DFT results

Mg2Cd3ZnTe6 [C222]
functional: PET-OMAD-S (machine-learned potential)
volume of the unit cell: 788.0 Å³
number of atoms in the cell: 24

wolframite-type ScTaO$_4$
functional: DFT (PBE)
volume of the unit cell (12 atoms): 143.6 Å³

CrNi$_4$ intermetallic [I4/m]
functional: MACE-MPA-0 (machine-learned potential)
volume of the unit cell (10 atoms): 110.8 Å³

Ca2MgNP [P4/mmm]
functional: DFT (LDA)
volume of the unit cell (Z = 1): 88.68 Å³

NaCa3Sb2H [Immm]
functional: r2SCAN+rVV10
volume of the unit cell (Z = 2): 352.9 Å³

SbSe$_2$ [P$\bar{3}$m1]
functional: rVV10
remark: doubtful: it relaxed to a cell whose proportions differ from the given one's by over 8%
volume of the unit cell: 80.83 Å³
number of formula units Z: 1

cadmium zinc telluride Cd$_3$ZnTe$_4$ [P$\bar{4}$3m]
functional: Stillinger-Weber (force field)
volume of the unit cell: 260.2 Å³
number of atoms in the cell: 8
volume per atom: 32.52 Å³

Sc2LaAlO6 [R3]
functional: DFT (PBEsol)
volume of the unit cell (hexagonal axes): 356.2 Å³
number of atoms in the cell: 30

antiperovskite Ca$_3$SnO
functional: SevenNet-l3i5 (machine-learned potential)
volume of the unit cell (Z = 1): 114.1 Å³

K2NiAs2 [Cmcm]
functional: PET-OMat-S+D3(BJ) (machine-learned potential)
volume of the unit cell: 499.9 Å³
number of formula units Z: 4

CuAl$_2$ intermetallic [P$\bar{3}$m1]
functional: DFT (PBE)
volume of the unit cell (Z = 1): 44.17 Å³

lead tin telluride PbSn$_4$Te$_5$ [R$\bar{3}$m]
functional: HISS
volume of the unit cell (hexagonal axes, Z = 3): 972.9 Å³

CaAg2MgF6 [P21/c]
functional: r2SCAN+rVV10
volume of the unit cell: 264.8 Å³
number of atoms in the cell: 20

PtBeAl$_3$ intermetallic [P3m1]
functional: DFT (PBE)
volume of the unit cell: 75.90 Å³
number of formula units Z: 1

TlMnSnBr6 [P312]
functional: r2SCAN+U+rVV10
volume of the unit cell (9 atoms): 301.5 Å³

niobium selenide NbSe$_3$ [P2$_1$/m]
functional: optB88-vdW
volume of the unit cell: 533.5 Å³
number of atoms in the cell: 24

BaMg$_2$Ag$_2$Ga$_2$ intermetallic [R$\bar{3}$m]
functional: DFT (PBEsol)
volume of the unit cell (hexagonal axes): 474.0 Å³
number of atoms in the cell: 21

ZrTaGe2 [P4/mmm]
functional: DFT (PBEsol)
volume of the unit cell (4 atoms): 74.17 Å³
volume per atom: 18.54 Å³

calcium strontium fluoride CaSrF$_2$ [C2/m]
functional: r2SCAN+SOC
volume of the unit cell: 178.6 Å³
number of formula units Z: 2

Y$_3$Ru$_2$Sn intermetallic [P4/mmm]
functional: hybrid DFT (HSE06)
volume of the unit cell: 129.8 Å³
number of atoms in the cell: 6

CdI2-type MnI$_2$
functional: DFT (r2SCAN)
volume of the unit cell (Z = 1): 106.6 Å³

lithium copper phosphide Li$_2$CuP [P6$_3$/mmc]
functional: optB86b-vdW
volume of the unit cell (Z = 2): 107.2 Å³

Hf2ZrN [Cmmm]
functional: hybrid DFT (HSE06)
volume of the unit cell: 141.6 Å³
number of atoms in the cell: 8
volume per atom: 17.70 Å³

GaAlTe$_2$Se [Cm]
functional: hybrid DFT (HSE06)
volume of the unit cell (Z = 2): 300.6 Å³